Computed values

| crystal | symmetry | case | method | remark | result |
|---|---|---|---|---|---|
| Ag3TiF7 | R3m | holes | r2SCAN with spin–orbit coupling | The holes are so heavy that they may hop rather than move in bands, which the calculation assumes | highest power factor over relaxation time (300 K) 14 ×10¹⁰ W/(m K² s); highest power factor over relaxation time (600 K) 14 ×10¹⁰ W/(m K² s); highest power factor over relaxation time (900 K) 12 ×10¹⁰ W/(m K² s) |
| O4SiTi | F-43m, cubic | - | rigid-ion Morse (force field) | - | volume 20.0 Å³/atom |
| Sn3GeO8 | P-4m2 | +2% biaxial strain in the (110) plane, other dimensions held | r2SCAN | without LO-TO splitting | highest zone-center phonon 748 cm-1 |
| K2CuAl3F12 | R-3m | - | r2SCAN | - | energy above hull 64 meV/atom; cohesive energy 4.88 eV/atom; density 3.15 g/cm³ |
| Ba3Nb4O15Ru | P4/mbm, tetragonal | - | r2SCAN | - | magnetic moment 0.00 μB/atom |
| Ir4PdPt3 | I4/mmm, tetragonal | on the lattice of Co4PdPt3 | PBEsol+DMFT | - | largest lasting moment of a d shell in the paramagnet 0.055 μB; largest instantaneous moment of a d shell 0.815 μB; mass enhancement of the quasiparticles 1.010 |
| CuLa2PtZn4 | Amm2, orthorhombic | - | r2SCAN | - | mean Bader basin volume (La) 22.1 Å³; mean Bader basin volume (Pt) 24.3 Å³; mean Bader basin volume (Cu) 17.3 Å³; mean Bader basin volume (Zn) 17.6 Å³ |
| HgPb3S3Se | Pmmm, orthorhombic | - | r2SCAN | - | density of states within about 0.2 eV of the Fermi level 0.064 states/eV per atom |
| FeHf3Ir2 | Cmmm, orthorhombic | - | r2SCAN | - | plasma frequency 4.41 eV; rms Fermi velocity 4.67 ×10⁵ m/s; resistivity times mean free path 12.9 ×10⁻¹⁶ Ω m²; lowest plasma frequency 4.28 eV; highest plasma frequency 4.66 eV; resistivity times mean free path along best axis 11.5 ×10⁻¹⁶ Ω m² |
| C2MoTi2 | C2/m, monoclinic | - | r2SCAN | - | density 6.06 g/cm³; energy above competing phases 126 meV/atom; cohesive energy 6.70 eV/atom; states at Fermi level 0.51 per eV per atom |
| Ca6Te5Se | C2/m | - | r2SCAN+rVV10 | - | electron effective mass 0.37 m_e |
| Ca3O8Ta2 | C2/c, monoclinic | holes | HSE06 with spin–orbit coupling | - | Seebeck coefficient at 900 K (doping 1e+18 per cm³) 772 μV/K; Seebeck coefficient at 900 K (doping 1e+19 per cm³) 573 μV/K; Seebeck coefficient at 900 K (doping 1e+20 per cm³) 374 μV/K; Seebeck coefficient at 900 K (doping 1e+21 per cm³) 169 μV/K |